crystal; symmetry; functional; result
tetragonal Ru2InSi; No. 123; DFT-r2SCAN; "Ru 4d PDOS at EF (states/eV/Ru atom) 0.91; In 5s PDOS at EF (states/eV/In atom) 0.010; In 5p PDOS at EF (states/eV/In atom) 0.12; Si 3p PDOS at EF (states/eV/Si atom) 0.090"
monoclinic Au8InSi2; No. 12; DFT-r2SCAN; "Au 5d PDOS at EF (states/eV/Au atom) 0.094; In 5s PDOS at EF (states/eV/In atom) 0.10; In 5p PDOS at EF (states/eV/In atom) 0.38; Si 3p PDOS at EF (states/eV/Si atom) 0.42"
monoclinic Ni8GaSb2; No. 12; DFT-r2SCAN; "Ni 3d PDOS at EF (states/eV/Ni atom) 0.82; Ga 4s PDOS at EF (states/eV/Ga atom) 0.053; Ga 4p PDOS at EF (states/eV/Ga atom) 0.22; Sb 5s PDOS at EF (states/eV/Sb atom) 0.092; Sb 5p PDOS at EF (states/eV/Sb atom) 0.33"
cubic Rh2CrGa; No. 225; DFT-r2SCAN; "Rh 4d PDOS at EF (states/eV/Rh atom) 1.06; Cr 3d PDOS at EF (states/eV/Cr atom) 1.52; Ga 4s PDOS at EF (states/eV/Ga atom) 0.007; Ga 4p PDOS at EF (states/eV/Ga atom) 0.13"
tetragonal BaPt2Au4; No. 139; DFT-r2SCAN; "Ba 5d PDOS at EF (states/eV/Ba atom) 0.26; Pt 5d PDOS at EF (states/eV/Pt atom) 0.66; Au 5d PDOS at EF (states/eV/Au atom) 0.11"
hexagonal Ta5Al3B; No. 193; DFT-r2SCAN; "Ta 5d PDOS at EF (states/eV/Ta atom) 0.35; Al 3p PDOS at EF (states/eV/Al atom) 0.068; B 2p PDOS at EF (states/eV/B atom) 0.083"
monoclinic La2SnBi6; No. 12; r²SCAN+rVV10; "La 5d PDOS at EF (states/eV/La atom) 0.46; La 4f PDOS at EF (states/eV/La atom) 0.14; Sn 5s PDOS at EF (states/eV/Sn atom) 0.057; Sn 5p PDOS at EF (states/eV/Sn atom) 0.41; Bi 6s PDOS at EF (states/eV/Bi atom) 0.024; Bi 6p PDOS at EF (states/eV/Bi atom) 0.39"
hexagonal LaPd3Ge2; No. 194; DFT-r2SCAN; "La 5d PDOS at EF (states/eV/La atom) 0.63; La 4f PDOS at EF (states/eV/La atom) 0.075; Pd 4d PDOS at EF (states/eV/Pd atom) 0.26; Ge 4s PDOS at EF (states/eV/Ge atom) 0.040; Ge 4p PDOS at EF (states/eV/Ge atom) 0.40"
orthorhombic Nb2NiS4; No. 58; DFT-r2SCAN; "Ni 3d PDOS at EF (states/eV/Ni atom) 0.070; Nb 4d PDOS at EF (states/eV/Nb atom) 0.057; S 3p PDOS at EF (states/eV/S atom) 0.012"
triclinic Bi2CoPd3O8; No. 2; r²SCAN+U; "Bi 6s PDOS at EF (states/eV/Bi atom) 0.082; Bi 6p PDOS at EF (states/eV/Bi atom) 0.038; Co 3d PDOS at EF (states/eV/Co atom) 0.17; Pd 4d PDOS at EF (states/eV/Pd atom) 0.37; O 2p PDOS at EF (states/eV/O atom) 0.15"
monoclinic Ag2Mg2AsO6; No. 12; DFT-r2SCAN; "Ag 4d PDOS at EF (states/eV/Ag atom) 0.47; As 4s PDOS at EF (states/eV/As atom) 0.001; As 4p PDOS at EF (states/eV/As atom) 0.005; O 2p PDOS at EF (states/eV/O atom) 0.23"
tetragonal Ca2Rh3AuSn4; No. 115; DFT-r2SCAN; "Ca 3d PDOS at EF (states/eV/Ca atom) 0.42; Rh 4d PDOS at EF (states/eV/Rh atom) 0.69; Au 5d PDOS at EF (states/eV/Au atom) 0.13; Sn 5s PDOS at EF (states/eV/Sn atom) 0.055; Sn 5p PDOS at EF (states/eV/Sn atom) 0.51"